First-principles data

Ca9Ge2S8 [P2_1/m] by r2SCAN -> cell volume per atom 23.3 Å3/atom